When rhombohedral LiSnS2 in R-3m is calculated with PBE, the unit-cell volume (hexagonal axes) is 237.4 Å³ and the number of formula units Z is 3.
We ran r2SCAN on CsNdNb2O7 in P4/mmm and found that its unit-cell volume (Z = 1) is 171.2 Å³.
We ran r2SCAN on tetragonal K2Li2SSe in P4mm and found that its unit-cell volume is 137.3 Å³ and its number of atoms in the cell is 6.
When Cs2MgGe3Se8 in P212121 is calculated with r2SCAN+D3, the unit-cell volume (Z = 4) is 1737 Å³.
We ran PBE0 on monoclinic Cs3Pb4CuF12 in P2/m and found that its unit-cell volume is 458.6 Å³, its number of formula units Z is 1 and its volume per atom is 22.93 Å³.
We ran optB88-vdW on γ''-iron mononitride and found that its unit-cell volume (8 atoms) is 75.93 Å³ and its volume per atom is 9.491 Å³.
When tetragonal WAl in I4_1/amd is calculated with r2SCAN+D3(BJ)-ATM (remark: doubtful), the unit-cell volume is 119.3 Å³ and the number of formula units Z is 4.
When tetragonal Mn4Co5Pd in P4/mmm is calculated with r2SCAN, the unit-cell volume is 119.7 Å³, the number of atoms in the cell is 10 and the volume per atom is 11.97 Å³.
We ran r2SCAN on monoclinic MgPdSi in P2_1/c and found that its unit-cell volume is 196.8 Å³ and its number of formula units Z is 4.
We ran r2SCAN on hexagonal SrAuP in P6_3/mmc and found that its unit-cell volume (Z = 2) is 138.8 Å³ and its volume per atom is 23.13 Å³.
When cubic Fe3CoRh4 in Im-3m is calculated with r2SCAN, the unit-cell volume is 213.0 Å³ and the number of atoms in the cell is 16.
We ran PET-OMat-S (machine-learned potential) on monoclinic Mn2AlSb in P2_1 and found that its unit-cell volume (Z = 2) is 124.8 Å³ and its volume per atom is 15.60 Å³.
When monoclinic Cd2GeSn3Se6 in C2/m is calculated with PET-OMAD-S (machine-learned potential), the unit-cell volume is 578.3 Å³ and the number of formula units Z is 2.
We ran AM05 on cubic NiAgAl2 in Fm-3m and found that its unit-cell volume (Z = 4) is 220.2 Å³ and its volume per atom is 13.76 Å³.
We ran PBE on orthorhombic TiVW2N2 in C222 and found that its unit-cell volume (Z = 4) is 280.1 Å³.
We ran PET-OMat-S (machine-learned potential) on ZrSiO4 in R-3m and found that its unit-cell volume (hexagonal axes, Z = 6) is 822.6 Å³ and its volume per atom is 22.85 Å³.
When hexagonal SrCo2Al9 in P6/mmm is calculated with PBEsol, the unit-cell volume is 206.8 Å³ and the number of formula units Z is 1.
We ran SevenNet-0+D3(BJ) (machine-learned potential) on monoclinic C5H4I2OS2 in C2/c and found that its unit-cell volume (56 atoms) is 847.2 Å³ and its volume per atom is 15.13 Å³.
When tetragonal K2CrI4 in I4/mmm is calculated with r2SCAN, the unit-cell volume is 611.1 Å³, the number of atoms in the cell is 14 and the volume per atom is 43.65 Å³.
We ran PBEsol on Sr3Ca3Pt3AgAu2 in C2 and found that its unit-cell volume (Z = 2) is 605.7 Å³.
When tetragonal RaZnPF in P4/nmm is calculated with r2SCAN+D4, the unit-cell volume is 171.0 Å³ and the number of atoms in the cell is 8.
When Ba2Al in C2/m is calculated with vdW-DF3-opt2, the unit-cell volume is 541.7 Å³ and the number of atoms in the cell is 12.
When rhombohedral aluminium telluride in R3 is calculated with PBE, the unit-cell volume (hexagonal axes) is 981.2 Å³ and the number of formula units Z is 6.
We ran r2SCAN on CeRuGeSi in P21/m and found that its unit-cell volume is 153.0 Å³, its number of formula units Z is 2 and its volume per atom is 19.12 Å³.